Calculated properties

We ran rev-vdW-DF2 on In3S2 (space group R-3m) and found that its conventional cell volume (hexagonal axes, 15 atoms) is 373.4 Å³.

We ran r2SCAN+rVV10 on Br5FeSc4 (space group No. 134) and found that its cell volume V is 1917 Å³ and its number of atoms in the cell is 80.

We ran DFT-PBE on sulfur (space group No. 12) and found that its unit cell volume is 111.8 Å³ and its number of atoms in the cell is 6.

When Al6CuRu (space group No. 187) is calculated with RPBE, the cell volume (Z = 1) is 126.7 Å³ and the volume per atom is 15.84 Å³.

When SO2 (space group P42/mbc) is calculated with HSE06+D3, the conventional cell volume (24 atoms) is 345.0 Å³ and the volume per atom is 14.38 Å³.

When Ge5Mg2O8Zn (space group No. 99) is calculated with rev-vdW-DF2, the volume of the conventional unit cell (16 atoms) is 227.3 Å³.

We ran DFT-PBEsol on VW3 (space group No. 123) and found that its unit cell volume (4 atoms) is 59.97 Å³.

We ran TM on PrAgAl3 (space group I4mm) (remark: doubtful: the cell isn't fully relaxed) and found that its volume of the unit cell (Z = 2) is 201.8 Å³.

When Be15Cu2Ir (space group No. 44) is calculated with DFT (r2SCAN), the unit cell volume (Z = 2) is 308.2 Å³.

We ran AM05 on LaMg2NbO6 (space group No. 12) and found that its unit-cell volume (Z = 2) is 271.6 Å³ and its volume per atom is 13.58 Å³.

We ran SCAN+rVV10 on BeSb2Si (space group No. 122) and found that its volume of the unit cell is 389.3 Å³ and its number of formula units Z is 4.

When rubidium copper trifluoride (space group No. 140) is calculated with DFT-PBEsol, the cell volume V (20 atoms) is 275.4 Å³ and the volume per atom is 13.77 Å³.

We ran WC on CdMgS2 (space group No. 160) and found that its volume of the unit cell (hexagonal axes) is 289.4 Å³ and its number of atoms in the cell is 12.

We ran r2SCAN+rVV10 on Pt(IO3)4 (space group P-1) and found that its unit cell volume (Z = 1) is 248.5 Å³.

When Ag2HgSe3SnTe (space group No. 8) is calculated with r2SCANh, the cell volume is 469.9 Å³ and the number of atoms in the cell is 16.

When Ga2Al4As3Sb3 (space group Cm) is calculated with DFT-PBEsol, the unit cell volume is 619.5 Å³ and the number of formula units Z is 2.

When Ge3N8Si3 (space group No. 146) is calculated with DFT (r2SCAN), the cell volume (hexagonal axes) is 436.8 Å³ and the number of formula units Z is 3.

When vanadium dioxide (space group No. 102) is calculated with DFT-PBE (remark: not the ground state), the unit cell volume (6 atoms) is 60.54 Å³.

When gadolinium cuprate (space group No. 139) is calculated with PET-OMat-S (machine-learned potential), the unit-cell volume (14 atoms) is 182.4 Å³ and the volume per atom is 13.03 Å³.

When Zn2SnO4 (space group Imma) is calculated with PET-OMAD-S (machine-learned potential), the cell volume V (Z = 8) is 652.6 Å³ and the volume per atom is 11.65 Å³.

When Al2PSb (space group P3m1) is calculated with DFT-PBEsol, the conventional cell volume (4 atoms) is 97.90 Å³ and the volume per atom is 24.47 Å³.

We ran RPBE on hcp Cu (space group P63/mmc) and found that its unit-cell volume is 24.95 Å³ and its number of atoms in the cell is 2.

We ran DFT (r2SCAN) on 1T-niobium disulfide (space group No. 164) and found that its unit-cell volume is 61.08 Å³ and its number of formula units Z is 1.

When RuTa2 (space group No. 139) is calculated with DFT (r2SCAN), the volume of the unit cell is 98.76 Å³ and the number of formula units Z is 2.

We ran DFT (r2SCAN) on PdRe2Ti3 (space group No. 123) and found that its conventional cell volume is 91.26 Å³ and its number of atoms in the cell is 6.

When Co4FePa (space group No. 187) is calculated with OFR2, the volume of the unit cell is 78.96 Å³ and the number of atoms in the cell is 6.

When In4Ga3N7 (space group P31) is calculated with DFT (r2SCAN), the unit cell volume (42 atoms) is 572.9 Å³.

We ran BEEF-vdW on ZrTi2CuIn2 (space group I4/mmm) and found that its volume of the unit cell is 452.1 Å³ and its number of atoms in the cell is 24.

We ran DFT-PBEsol on Mo3Ta (space group No. 65) and found that its cell volume is 126.9 Å³ and its number of formula units Z is 2.

When Ag4In3GaO8 (space group P-3m1) is calculated with PET-MAD-S 1.6 (machine-learned potential), the unit-cell volume is 224.5 Å³, the number of atoms in the cell is 16 and the volume per atom is 14.03 Å³.

When Li16N8OSb2 (space group No. 148) is calculated with PET-OMat-S (machine-learned potential), the unit cell volume (hexagonal axes) is 801.3 Å³ and the number of formula units Z is 3.

When BiCa2NbO6 (space group No. 123) is calculated with SevenNet-0 (machine-learned potential), the cell volume V (10 atoms) is 151.2 Å³.